| crystal | symmetry | case | method | result |
|---|---|---|---|---|
| Sc3RuC4 | Immm | - | GGA-PBE | compression modulus 181 GPa |
| niobium(IV) oxide | P2_1/c | - | r2SCAN+rVV10 | largest atomic magnetic moment 0.32 Bohr magnetons; saturation magnetisation μ_0M_s 0.00 T; Fermi-level spin polarization magnitude 0.0 %; ferromagnetic stabilization energy relative to the lowest competing magnetic order -29 meV per magnetic atom |
| bichromate of potash | Cm | - | HSE | calculated direct band gap 3.99 eV |
| ScCo2C2 | P6_3/mmc | - | r²SCAN | crystal density 6.19 g/cm^3; decomposition energy ΔE_d (compound minus competing phases) 53 meV/atom; atomization energy per atom 5.97 eV per atom; DOS(E_F) 0.61 per eV per atom |
| Ir2NiSi | I4/mcm | - | r²SCAN | largest atomic magnetic moment 0.40 Bohr magnetons; saturation magnetisation μ_0M_s 0.12 T; Fermi-level spin polarization magnitude 16 %; ferromagnetic stabilization energy relative to the lowest competing magnetic order 6 meV per magnetic atom |
| Ca2Pt2Ge | C2/c | - | r²SCAN | net magnetization 0.00 μ_B/atom |
| Na2MoTcO6 | I4/m | - | r²SCAN | crystal density 4.95 g/cm^3; decomposition energy ΔE_d (compound minus competing phases) 51 meV/atom; atomization energy per atom 5.13 eV per atom; DOS(E_F) 0.09 per eV per atom |
| copper | Fm-3m | biaxial ε_∥ = -1.6%, (001) plane | GGA-PBEsol | ρλ perpendicular to the c-axis 6.494 10⁻¹⁶ Ω m²; c-axis resistivity scaling figure of merit (ρ_0λ) 6.370 10⁻¹⁶ Ω m²; elastic strain energy 2.815 meV/atom; avg. in-plane stress (+ = tension) -2.781 GPa |